Computed values

When Sn2GeAs2 in R-3m, #166 (compare: mixture) is calculated with PBEsol against the same mixture relaxed again, the energy in PBEsol above the mixture of its competing phases is 60 meV per atom.